Computed values

When BaIn<sub>2</sub>F<sub>8</sub> (C2/m) is calculated with r2SCAN, the S<sub>vib</sub>(50 K) is 20 J/(mol K), the S<sub>vib</sub>(100 K) is 74 J/(mol K), the S<sub>vib</sub>(200 K) is 187 J/(mol K), the S<sub>vib</sub>(298 K) is 276 J/(mol K), the S<sub>vib</sub>(600 K) is 453 J/(mol K) and the S<sub>vib</sub>(1000 K) is 590 J/(mol K).

When Mg<sub>2</sub>NiF<sub>6</sub> (P4<sub>2</sub>/mnm) is calculated with r2SCAN+U, the S<sub>vib</sub>(50 K) is 6.3 J/(mol K), the S<sub>vib</sub>(100 K) is 35.1 J/(mol K), the S<sub>vib</sub>(200 K) is 110.7 J/(mol K), the S<sub>vib</sub>(298 K) is 177.3 J/(mol K), the S<sub>vib</sub>(600 K) is 316.8 J/(mol K) and the S<sub>vib</sub>(1000 K) is 428.4 J/(mol K).

When half-Heusler VRuSb (F-43m) is calculated with r2SCAN, the S<sub>vib</sub>(50 K) is 7.2 J/(mol K), the S<sub>vib</sub>(100 K) is 26.4 J/(mol K), the S<sub>vib</sub>(200 K) is 63.6 J/(mol K), the S<sub>vib</sub>(298 K) is 90.0 J/(mol K), the S<sub>vib</sub>(600 K) is 140.1 J/(mol K) and the S<sub>vib</sub>(1000 K) is 177.9 J/(mol K).

We ran r2SCAN on HfSiS (P4/nmm) and found that its S<sub>vib</sub>(50 K) is 4.2 J/(mol K), its S<sub>vib</sub>(100 K) is 18.3 J/(mol K), its S<sub>vib</sub>(200 K) is 49.8 J/(mol K), its S<sub>vib</sub>(298 K) is 74.4 J/(mol K), its S<sub>vib</sub>(600 K) is 123.3 J/(mol K) and its S<sub>vib</sub>(1000 K) is 160.5 J/(mol K).

When BiSb<sub>3</sub>Te<sub>6</sub> (R3m) is calculated with r2SCAN+rVV10, the S<sub>vib</sub>(50 K) is 99 J/(mol K), the S<sub>vib</sub>(100 K) is 229 J/(mol K), the S<sub>vib</sub>(200 K) is 389 J/(mol K), the S<sub>vib</sub>(298 K) is 486 J/(mol K), the S<sub>vib</sub>(600 K) is 659 J/(mol K) and the S<sub>vib</sub>(1000 K) is 786 J/(mol K).

When AgB<sub>2</sub>S<sub>4</sub>O<sub>16</sub> (P-1) is calculated with r2SCAN, the S<sub>vib</sub>(50 K) is 46 J/(mol K), the S<sub>vib</sub>(100 K) is 115 J/(mol K), the S<sub>vib</sub>(200 K) is 248 J/(mol K), the S<sub>vib</sub>(298 K) is 363 J/(mol K), the S<sub>vib</sub>(600 K) is 649 J/(mol K) and the S<sub>vib</sub>(1000 K) is 906 J/(mol K).

We ran r2SCAN on delafossite copper(I) gallium oxide (CuGaO2) (R-3m) and found that its S<sub>vib</sub>(50 K) is 6.0 J/(mol K), its S<sub>vib</sub>(100 K) is 22.0 J/(mol K), its S<sub>vib</sub>(200 K) is 54.0 J/(mol K), its S<sub>vib</sub>(298 K) is 81.6 J/(mol K), its S<sub>vib</sub>(600 K) is 141.6 J/(mol K) and its S<sub>vib</sub>(1000 K) is 190.4 J/(mol K). When it is measured, the standard entropy is 83.3 J/(mol K) (298 K).

When InCrO<sub>4</sub> (Cmcm) is calculated with r2SCAN+U, the S<sub>vib</sub>(50 K) is 8.4 J/(mol K), the S<sub>vib</sub>(100 K) is 30.6 J/(mol K), the S<sub>vib</sub>(200 K) is 78.6 J/(mol K), the S<sub>vib</sub>(298 K) is 118.8 J/(mol K), the S<sub>vib</sub>(600 K) is 206.4 J/(mol K) and the S<sub>vib</sub>(1000 K) is 278.4 J/(mol K).

When LaBiO<sub>3</sub> (R-3) is calculated with r2SCAN, the S<sub>vib</sub>(50 K) is 20.0 J/(mol K), the S<sub>vib</sub>(100 K) is 50.5 J/(mol K), the S<sub>vib</sub>(200 K) is 104.5 J/(mol K), the S<sub>vib</sub>(298 K) is 145.0 J/(mol K), the S<sub>vib</sub>(600 K) is 225.5 J/(mol K) and the S<sub>vib</sub>(1000 K) is 288.0 J/(mol K).

We ran r2SCAN on CuAl<sub>5</sub>Se<sub>8</sub> (F-43m) and found that its S<sub>vib</sub>(50 K) is 36 J/(mol K), its S<sub>vib</sub>(100 K) is 132 J/(mol K), its S<sub>vib</sub>(200 K) is 304 J/(mol K), its S<sub>vib</sub>(298 K) is 427 J/(mol K), its S<sub>vib</sub>(600 K) is 659 J/(mol K) and its S<sub>vib</sub>(1000 K) is 836 J/(mol K).

When NASICON-type KZr<sub>2</sub>(AsO<sub>4</sub>)<sub>3</sub> is calculated with r2SCAN, the S<sub>vib</sub>(50 K) is 45 J/(mol K), the S<sub>vib</sub>(100 K) is 124 J/(mol K), the S<sub>vib</sub>(200 K) is 275 J/(mol K), the S<sub>vib</sub>(298 K) is 396 J/(mol K), the S<sub>vib</sub>(600 K) is 657 J/(mol K) and the S<sub>vib</sub>(1000 K) is 873 J/(mol K).

When Sn<sub>3</sub>SbF<sub>9</sub> (Pbcm) is calculated with r2SCAN, the S<sub>vib</sub>(50 K) is 72 J/(mol K), the S<sub>vib</sub>(100 K) is 170 J/(mol K), the S<sub>vib</sub>(200 K) is 328 J/(mol K), the S<sub>vib</sub>(298 K) is 438 J/(mol K), the S<sub>vib</sub>(600 K) is 651 J/(mol K) and the S<sub>vib</sub>(1000 K) is 815 J/(mol K).